DFT results

[r²SCAN] BeNb4C2(101) [C2/m] (remark: on (101), next to Nb): r2SCAN NH3* dissociation barrier = 0.54 eV, r²SCAN transition state energy for dissociative chemisorption of NH3 = -0.515 eV, NH3 dissociated-state energy with the fragments next to each other (r2SCAN meta-GGA) = -3.39 eV
[r²SCAN] Nb2ZrC3(010) [Immm] (remark: on (010), N next to Zr, H to C and Zr): r2SCAN NH3* dissociation barrier = 1.06 eV, DFT-r2SCAN reaction barrier for NH3 dissociation starting from the free molecule and clean surface = 0.21 eV, r²SCAN transition state energy for dissociative chemisorption of NH3 = 0.21 eV